Simulation summary

amorphous Ge–As–Te–Se (15 at.% Ge, 21 at.% As, 49 at.% Te and 15 at.% Se)
functional: r²SCAN+rVV10
remark: a learned potential made the glass; this method failed its lab check; its conductivities tend to be low
Allen-Feldman thermal conductivity (600 K): 0.128 W/(m K)

amorphous Al62Y38 oxide
functional: r²SCAN+rVV10
remark: a learned potential made the glass; this method failed its lab check; its conductivities tend to be low
Allen-Feldman thermal conductivity (100 K): 0.467 W/(m K)
Allen-Feldman thermal conductivity (150 K): 0.679 W/(m K)
Allen-Feldman thermal conductivity (200 K): 0.835 W/(m K)
Allen-Feldman thermal conductivity (250 K): 0.949 W/(m K)
Allen-Feldman thermal conductivity (400 K): 1.14 W/(m K)
Allen-Feldman thermal conductivity (500 K): 1.20 W/(m K)

amorphous HfTiTaZrOx (Hf:Ti:Ta:Zr = 54:22:13:11)
functional: r²SCAN+rVV10
remark: a learned potential made the glass; this method failed its lab check; its conductivities tend to be low
Allen-Feldman thermal conductivity (100 K): 0.410 W/(m K)
Allen-Feldman thermal conductivity (150 K): 0.578 W/(m K)
Allen-Feldman thermal conductivity (200 K): 0.708 W/(m K)
Allen-Feldman thermal conductivity (250 K): 0.804 W/(m K)
Allen-Feldman thermal conductivity (400 K): 0.964 W/(m K)
Allen-Feldman thermal conductivity (500 K): 1.01 W/(m K)

amorphous TaTiOx (Ta:Ti = 75:25)
functional: r²SCAN+rVV10
remark: a learned potential made the glass; this method failed its lab check; its conductivities tend to be low
Allen-Feldman thermal conductivity (600 K): 0.905 W/(m K)

amorphous Si76Al24 oxynitride with 16% N
functional: r²SCAN+rVV10
remark: a learned potential made the glass; this method failed its lab check; its conductivities tend to be low
Allen-Feldman thermal conductivity (100 K): 0.452 W/(m K)
Allen-Feldman thermal conductivity (150 K): 0.665 W/(m K)
Allen-Feldman thermal conductivity (200 K): 0.821 W/(m K)
Allen-Feldman thermal conductivity (250 K): 0.935 W/(m K)
Allen-Feldman thermal conductivity (400 K): 1.14 W/(m K)
Allen-Feldman thermal conductivity (500 K): 1.21 W/(m K)

amorphous aluminum yttrium oxide (Al₀.₈₂Y₀.₁₈O₁.₅)
functional: r²SCAN+rVV10
remark: a learned potential made the glass; this method failed its lab check; its conductivities tend to be low
Allen-Feldman thermal conductivity (100 K): 0.493 W/(m K)
Allen-Feldman thermal conductivity (150 K): 0.762 W/(m K)
Allen-Feldman thermal conductivity (200 K): 0.968 W/(m K)
Allen-Feldman thermal conductivity (250 K): 1.12 W/(m K)
Allen-Feldman thermal conductivity (400 K): 1.37 W/(m K)
Allen-Feldman thermal conductivity (500 K): 1.46 W/(m K)

amorphous Si-La-O-N (cation ratio Si:La = 78:22, N/(N+O) = 0.47)
functional: r²SCAN+rVV10
remark: a learned potential made the glass; this method failed its lab check; its conductivities tend to be low
Allen-Feldman thermal conductivity (600 K): 1.00 W/(m K)

amorphous Zr59Si41 oxide
functional: r²SCAN+rVV10
remark: a learned potential made the glass; this method failed its lab check; its conductivities tend to be low
Allen-Feldman thermal conductivity (100 K): 0.410 W/(m K)
Allen-Feldman thermal conductivity (150 K): 0.566 W/(m K)
Allen-Feldman thermal conductivity (200 K): 0.676 W/(m K)
Allen-Feldman thermal conductivity (250 K): 0.754 W/(m K)
Allen-Feldman thermal conductivity (400 K): 0.887 W/(m K)
Allen-Feldman thermal conductivity (500 K): 0.932 W/(m K)

amorphous Zr-Y-O-N (cation ratio Zr:Y = 64:36, N/(N+O) = 0.5)
functional: r²SCAN+rVV10
remark: a learned potential made the glass; this method failed its lab check; its conductivities tend to be low
Allen-Feldman thermal conductivity (100 K): 0.487 W/(m K)
Allen-Feldman thermal conductivity (150 K): 0.665 W/(m K)
Allen-Feldman thermal conductivity (200 K): 0.787 W/(m K)
Allen-Feldman thermal conductivity (250 K): 0.870 W/(m K)
Allen-Feldman thermal conductivity (400 K): 0.997 W/(m K)
Allen-Feldman thermal conductivity (500 K): 1.03 W/(m K)

amorphous Ge–Si–Te–Se (5 at.% Ge, 7 at.% Si, 61 at.% Te and 27 at.% Se)
functional: r²SCAN+rVV10
remark: a learned potential made the glass; this method failed its lab check; its conductivities tend to be low
Allen-Feldman thermal conductivity (600 K): 0.125 W/(m K)

amorphous Al70B25Zr5 oxide
functional: r²SCAN+rVV10
remark: a learned potential made the glass; this method failed its lab check; its conductivities tend to be low
Allen-Feldman thermal conductivity (100 K): 0.477 W/(m K)
Allen-Feldman thermal conductivity (150 K): 0.738 W/(m K)
Allen-Feldman thermal conductivity (200 K): 0.937 W/(m K)
Allen-Feldman thermal conductivity (250 K): 1.08 W/(m K)
Allen-Feldman thermal conductivity (400 K): 1.33 W/(m K)
Allen-Feldman thermal conductivity (500 K): 1.41 W/(m K)

amorphous SnZnWOx (Sn:Zn:W = 52:32:16)
functional: r²SCAN+rVV10
remark: a learned potential made the glass; this method failed its lab check; its conductivities tend to be low
Allen-Feldman thermal conductivity (600 K): 0.769 W/(m K)

amorphous AsSe (atomic ratio As:Se = 40:60)
functional: r²SCAN+rVV10
remark: a learned potential made the glass; this method failed its lab check; its conductivities tend to be low
Allen-Feldman thermal conductivity (100 K): 0.132 W/(m K)
Allen-Feldman thermal conductivity (150 K): 0.141 W/(m K)
Allen-Feldman thermal conductivity (200 K): 0.146 W/(m K)
Allen-Feldman thermal conductivity (250 K): 0.148 W/(m K)
Allen-Feldman thermal conductivity (400 K): 0.150 W/(m K)
Allen-Feldman thermal conductivity (500 K): 0.151 W/(m K)

amorphous Si:H (19 at.% H, 2.246 g/cc)
functional: r²SCAN+rVV10
remark: a learned potential made the glass; this method failed its lab check; its conductivities tend to be low
Allen-Feldman thermal conductivity (600 K): 0.669 W/(m K)

amorphous LaTeOx (La:Te = 53:47)
functional: r²SCAN+rVV10
remark: a learned potential made the glass; this method failed its lab check; its conductivities tend to be low
Allen-Feldman thermal conductivity (600 K): 0.591 W/(m K)

amorphous SnInAlGaOx (Sn:In:Al:Ga = 40:28:25:7)
functional: r²SCAN+rVV10
remark: a learned potential made the glass; this method failed its lab check; its conductivities tend to be low
Allen-Feldman thermal conductivity (600 K): 0.943 W/(m K)

amorphous In66Sn23Zr11 oxide
functional: r²SCAN+rVV10
remark: a learned potential made the glass; this method failed its lab check; its conductivities tend to be low
Allen-Feldman thermal conductivity (600 K): 0.940 W/(m K)

amorphous TiTaAlOx (Ti:Ta:Al = 49:31:20)
functional: r²SCAN+rVV10
remark: a learned potential made the glass; this method failed its lab check; its conductivities tend to be low
Allen-Feldman thermal conductivity (100 K): 0.408 W/(m K)
Allen-Feldman thermal conductivity (150 K): 0.597 W/(m K)
Allen-Feldman thermal conductivity (200 K): 0.740 W/(m K)
Allen-Feldman thermal conductivity (250 K): 0.847 W/(m K)
Allen-Feldman thermal conductivity (400 K): 1.03 W/(m K)
Allen-Feldman thermal conductivity (500 K): 1.09 W/(m K)

amorphous C75H15B10 at 2.943 g/cm³
functional: r²SCAN+rVV10
remark: a learned potential made the glass; the glass is under strong stress; this method failed its lab check; its conductivities tend to be low
Allen-Feldman thermal conductivity (600 K): 3.28 W/(m K)

amorphous Si-Y-O-N (cation ratio Si:Y = 71:29, N/(N+O) = 0.39)
functional: r²SCAN+rVV10
remark: a learned potential made the glass; this method failed its lab check; its conductivities tend to be low
Allen-Feldman thermal conductivity (600 K): 1.01 W/(m K)

amorphous Ge–As–S (21 at.% Ge, 21 at.% As and 58 at.% S)
functional: r²SCAN+rVV10
remark: a learned potential made the glass; this method failed its lab check; its conductivities tend to be low
Allen-Feldman thermal conductivity (600 K): 0.207 W/(m K)

amorphous Nb62Ti23Zr15 oxide
functional: r²SCAN+rVV10
remark: a learned potential made the glass; this method failed its lab check; its conductivities tend to be low
Allen-Feldman thermal conductivity (600 K): 1.04 W/(m K)

amorphous Hf65Sc35 oxide
functional: r²SCAN+rVV10
remark: a learned potential made the glass; this method failed its lab check; its conductivities tend to be low
Allen-Feldman thermal conductivity (600 K): 1.01 W/(m K)